Simulation summary

## K2BaS2 (space group P-3m1)
r²SCAN results
cell volume V (Z = 2): 327.8 Å³
volume per atom: 32.78 Å³